DFT results

We ran PBEsol+DMFT on tetragonal PdNi2Al in P4/mmm, no. 123 (at 2.5 GPa) and found that its electronic heat capacity coefficient is 21.384 mJ/(mol K²).
When hexagonal Sc2NbB6 in P6/mmm, no. 191 is calculated with PBEsol+DMFT, the electronic heat capacity coefficient is 4.086 mJ/(mol K²).